[r²SCAN+rVV10] ordered Zr0.5Ti0.5Te2 (C2/m): mass density = 6.17 g/cc, decomposition energy ΔEd (compound minus competing phases) = 16 meV/atom, atomization energy per atom = 4.41 eV/atom, DOS at EF = 0.32 per eV per atom
[r2SCAN] strontium titanium nitride SrTiN2 (P4/nmm): mass density = 4.68 g/cc, decomposition energy ΔEd (compound minus competing phases) = -134 meV/atom, atomization energy per atom = 5.62 eV/atom